HfPd6Al5 [Immm] by r2SCAN => ħω_p (intraband, unscreened) 4.82 eV, lowest of the three principal unscreened plasma energies 3.74 eV, first (lowest) plasmon energy 17.05 eV, −Re(ε)/Im(ε) at a wavelength of 633 nm 0.25, total solar absorptance of an opaque surface 38 %, visible light transmittance of a 10 nm film 31 %